Within LAK, Si5Ge4Sn in #160 is found to have a volume of the conventional unit cell (hexagonal axes) of 699.1 Å³, a number of atoms in the cell of 30 and a volume per atom of 23.30 Å³. Li2SeO3 in P-1 was studied in r2SCAN+rVV10, where its cell volume (12 atoms) equals 143.9 Å³. Within PBEsol, IrPtGeSi in #26 is found to have a unit cell volume (Z = 2) of 121.2 Å³. Y2Sc2BiTe3 in #65 was studied in r2SCAN, where its volume of the conventional unit cell equals 449.5 Å³ and its number of atoms in the cell equals 16. Within PBEsol, In3Sn2 in #164 is found to have a cell volume of 140.9 Å³, a number of formula units Z of 1 and a volume per atom of 28.18 Å³. rock-salt CsCl was studied in PET-OMAD-S (machine-learned potential), where its unit cell volume equals 327.0 Å³ and its number of formula units Z equals 4. Within PET-OMat-S (machine-learned potential), Ca4ZnAl in #123 is found to have a conventional cell volume of 184.3 Å³ and a number of formula units Z of 1. ZnSc15N16 in Im-3m was studied in r2SCAN, where its unit cell volume equals 724.5 Å³, its number of formula units Z equals 2 and its volume per atom equals 11.32 Å³. HfNbTi2O8 in #47 was studied in r2SCAN, where its cell volume equals 135.5 Å³ and its number of formula units Z equals 1. Mg9PdSi10P20 in #82 was studied in r2SCAN, where its conventional cell volume equals 1644 Å³ and its number of formula units Z equals 2. Within PBEsol, ScNbP2 in #160 is found to have a unit cell volume (hexagonal axes) of 201.1 Å³ and a number of formula units Z of 3. Within PBE, Ba4Hf2ZrTiO12 in #107 is found to have a unit-cell volume (40 atoms) of 580.3 Å³. Al2PAs in #160 was studied in PET-OMAD-S+D3(BJ) (machine-learned potential), where its cell volume V (hexagonal axes, 12 atoms) equals 252.8 Å³. Hf2ZrCoNi2Al3 in #38 was studied in SevenNet-0 (machine-learned potential), where its conventional cell volume (Z = 2) equals 283.2 Å³. RbLaPt4 in #166 was studied in r2SCAN+rVV10, where its volume of the unit cell (hexagonal axes, 36 atoms) equals 726.5 Å³ and its volume per atom equals 20.18 Å³. Zn2TeSe in #115 was studied in HSE06+D3, where its volume of the unit cell equals 99.16 Å³ and its number of formula units Z equals 1.